| Compound | Space group | System | Method | Cubic anharmonicity of the forces at classical thermal amplitudes as a percentage of the harmonic term | 100 × τ_4ph⁻¹/τ_total⁻¹ for heat-carrying modes | Percent of lattice heat conduction due to interband phonon tunneling |
|---|---|---|---|---|---|---|
| clinopyroxene MgGeO3 | C2/c, #15 | at 600 kelvin | r2SCAN | 21 | 7 | 12 |
| BaAs2P | C2/m | at 600 K | r²SCAN+rVV10 | 26 | 11 | 10 |
| B8O | Pm | at 600 K | r2SCAN | 16 | 3 | 2 |
| Dy4B6O15 | C2/c | at 300 K | r2SCAN | 11 | 5 | 14 |
| CsAu3S2 | P-3m1 | at 300 K | r²SCAN+rVV10 | 23 | 27 | 11 |
| CaCoP2O7 | P-1, #2 | at 300 kelvin | r²SCAN+U | 13 | 15 | 29 |
| HgCdS2 | Pmn21, #31 | at 300 kelvin | r²SCAN+rVV10 | 26 | 37 | 13 |
| MgMo2O5 | Cmcm, #63 | at 300 kelvin | r²SCAN+U | 15 | 15 | 7 |